Within HSE06 hybrid DFT, Sr₁₉O₁₈(O₂) [P4/nnc] is found to have a calculated bandgap energy of 4.7 eV.
Ti₃CuAl₃Ge₂ [P6̄2m] was studied in r2SCAN meta-GGA, where its modulus of the copper nuclear quadrupole coupling e²Qq/h equals 4.90 MHz, its max. NQR freq. (Cu) equals 2.45 MHz, its Vzz(Al) equals -0.94 ×10²¹ V/m², its ηQ(Al) equals 0.60, its modulus of the aluminum nuclear quadrupole coupling e²Qq/h equals 3.33 MHz and its max. NQR freq. (Al) equals 0.942 MHz.
Within HSE06 hybrid DFT, PbInN [P4/nmm] is found to have a lowest Γ-point phonon frequency excluding acoustic modes (imaginary reported as negative) of -212.7 1/cm.
Within r2SCAN meta-GGA, TmBi₂O₄I [P4/mmm] (calculated at 300 K) is found to have a 100 × F_cubic/F_harmonic at classical thermal displacements of 15, a percentage share of four-phonon interactions in the scattering of heat-conducting phonons of 10 and an off-diagonal contribution to lattice thermal conductivity in percent of 4.
MgAg₁₄In [Amm2] was studied in r2SCAN meta-GGA, where its ħω_p equals 6.92 eV, its Fermi-surface rms average of vF equals 10.6 ×10⁵ m/s, its ρλ equals 11.9 ×10⁻¹⁶ Ω m², its smallest intraband plasma frequency equals 6.73 eV, its largest intraband plasma frequency equals 7.05 eV and its figure of merit ρλ along the optimal transport axis equals 11.7 ×10⁻¹⁶ Ω m².
LaMnInSe₃ [Cmcm] was studied in r²SCAN+rVV10, where its minimum Mn–Se interatomic distance equals 2.49 Å, its minimum La–Se interatomic distance equals 3.00 Å and its minimum In–Se interatomic distance equals 3.36 Å.
NaAgNpSe₃ [Cmcm] was studied in r²SCAN+rVV10, where its hole effective mass along the a axis equals 2.1 m0, its hole effective mass along the c axis equals 2.6 m0 and its mh* along b equals 16 m0.
Within r²SCAN+rVV10, Pt₂SnBi₃ [R3̄] is found to have a calculated bandgap energy of 0.0 eV.
Al on Sn's site in Sn(IO3)4 [P-1] (in equilibrium with the phases into which the crystal would decompose) was studied in r²SCAN+rVV10 with HSE06 band edges, where its formation energy E_f of the defect with charge +2 for a Fermi level at the top of the valence band equals 0.68 eV, its formation energy E_f of the defect with charge 0 for a Fermi level at the top of the valence band equals 1.40 eV and its formation energy E_f of the defect with charge -1 for a Fermi level at the top of the valence band equals 2.25 eV.
Within r2SCAN meta-GGA, FeRh₆Ir [P4/mmm] is found to have a worst-axis resistivity scaling figure of merit ρ0 × λ of 9.33 ×10⁻¹⁶ Ω m².
Within r2SCAN meta-GGA, ScMo₆S₈ [R3̄] is found to have a stiffness matrix element C15 of 8.5 GPa.
Nb₃OBr₇ [P3m1] was studied in r²SCAN+rVV10, where its ΔE_hull equals 75 meV atom⁻¹, its energy of cohesion equals 4.33 eV per atom and its crystallographic density Dx equals 5.31 g/cc.